| crystal | symmetry | case | theory | remark | specific surface energy [J m-2] |
|---|---|---|---|---|---|
| Cd1 Ga1 P1 S1(01-18) surface | R3m | - | r2SCAN | - | 0.6 |
| Ca1 Co1 I1 O6(10-10) surface | P312 | treated as non-magnetic | r2SCAN | may be polar | 1.3 |
| Mg3Ni5Pt | R-3m | (10-11) surface | r2SCAN | - | 1.7 |
| C2 Fe5(100) surface | C2/c | outermost layer a half layer of Fe, subsurface Fe and C | r2SCAN | - | 2.1 |
| Co1 F5 Sr1(100) surface | C2/c | outermost layer F, subsurface F and SrCoF | r²SCAN+U | - | 0.4 |
| OsInGa2 | P-421m | (111) surface | r²SCAN+rVV10 | may be polar | 1.5 |
| In1 Li1 Si1(10-10) surface | P63mc | - | r²SCAN+rVV10 | may be polar | 1.0 |
| Ca1 Li1 Sb1(110) surface | F-43m | - | r²SCAN+rVV10 | - | 0.5 |